DFT results

Compound; Symmetry; Functional; Result
CrMo; Pm-3m; DFT (PBE); unit cell volume (2 atoms) 27.43 Å³
Ba2CaNbO6; C2/m; DFT (PBEsol); "volume of the unit cell 300.2 Å³; number of atoms in the cell 20"
orthorhombic (NO2)RuF6; Cmmm, No. 65; r2SCAN+rVV10; unit cell volume (20 atoms) 249.0 Å³
rhombohedral Cd8S6SeTe; R3m, No. 160; PET-OMat-S (machine-learned potential); "unit cell volume (hexagonal axes) 1332 Å³; number of atoms in the cell 48; volume per atom 27.74 Å³"
rhombohedral Lu8C3N; R-3m, No. 166; r2SCAN meta-GGA; "cell volume (hexagonal axes) 718.2 Å³; number of formula units Z 3"
cubic Rb3AgBr4; Pm-3m, No. 221; DFT (PBE); conventional cell volume (Z = 1) 308.3 Å³
tetragonal Sr2Co2O5; P4/nbm, No. 125; r2SCAN+U; "unit-cell volume 233.5 Å³; number of formula units Z 2"
hexagonal ErCuSi; P6_3/mmc, No. 194; DFT (PBE); volume of the conventional unit cell (Z = 2) 109.2 Å³
tetragonal Lu3Rh2Pt; P4/mmm, No. 123; MS-PBEl; "cell volume (Z = 1) 114.2 Å³; volume per atom 19.04 Å³"
monoclinic Pb5CdTe6; C2/m, No. 12; DFT (PBEsol); "unit cell volume 775.9 Å³; number of atoms in the cell 24; volume per atom 32.33 Å³"
rhombohedral MgZn4Se3Te2; R3m, No. 160; DFT (PBEsol); "unit cell volume (hexagonal axes) 760.4 Å³; number of atoms in the cell 30"
Ba2Au7Ga12; P-3; r2SCAN meta-GGA; "unit-cell volume 421.9 Å³; number of atoms in the cell 21"
hexagonal MoCo7; P-6m2, No. 187; optB86b-vdW; "cell volume V 87.24 Å³; number of formula units Z 1; volume per atom 10.91 Å³"
cubic TiGe; F-43m, No. 216; r2SCAN meta-GGA; "unit-cell volume (8 atoms) 196.6 Å³; volume per atom 24.57 Å³"
orthorhombic HfZrCuSi4; Cmcm, No. 63; r2SCAN meta-GGA; "conventional cell volume 440.7 Å³; number of atoms in the cell 28"
trigonal LiGeBiS3; P3m1, No. 156; MACE-MPA-0 (machine-learned potential); "unit-cell volume (Z = 1) 129.4 Å³; volume per atom 21.56 Å³"
tetragonal Ti4O5; I4/m, No. 87; DFT (PBE); "cell volume V 183.4 Å³; number of atoms in the cell 18"
InF3; R-3c; PET-OMat-S (machine-learned potential); "cell volume (hexagonal axes, 24 atoms) 388.3 Å³; volume per atom 16.18 Å³"
NbTaRuC; P-6m2; DFT-LDA; "unit cell volume 106.5 Å³; number of atoms in the cell 8"
trigonal Li3ScAs2; P-3m1, No. 164; r2SCAN meta-GGA; cell volume (6 atoms) 95.73 Å³
cubic Ti6PdSn; Pm-3, No. 200; DFT (PBEsol); "volume of the unit cell 130.8 Å³; number of atoms in the cell 8; volume per atom 16.35 Å³"
cubic Al4As3P; P-43m, No. 215; DFT (PBE); "unit cell volume (8 atoms) 182.7 Å³; volume per atom 22.84 Å³"
orthorhombic HfSi2C2Sn; Imm2, No. 44; PET-OMAD-S (machine-learned potential); unit cell volume (12 atoms) 176.2 Å³
rhombohedral Mg3Si5As6; R3, No. 146; r2SCANh; "unit cell volume (hexagonal axes) 958.0 Å³; number of atoms in the cell 42"